crystal & space group & method & remark & net magnetic moment per formula unit [μB] \\
\hline
GaMnSe$_{2}$Cl & P2/m, monoclinic & MS2 & not the ground state & 5.00 \\
IrTlNaF$_{6}$ & P$\bar{3}$1c, trigonal & r²SCAN & - & 1.00 \\
Pt$_{3}$Co$_{2}$V$_{3}$ & Pmmm, orthorhombic & r²SCAN & - & 0.00 \\
Co$_{3}$Rh & P$\bar{6}$m2, hexagonal & GGA-PBEsol & - & 0.00 \\
Zn2(NH2)Br3 & C2 & HSE06 & - & 0.00 \\
Np$_{2}$NiRbS$_{4}$ & Cmcm, orthorhombic & r²SCAN & - & 7.00 \\
Th3AsN3 & R-3 & r²SCAN & - & 0.00 \\
NiCuCoTi & P4mm, tetragonal & GGA-PBEsol & - & 0.19 \\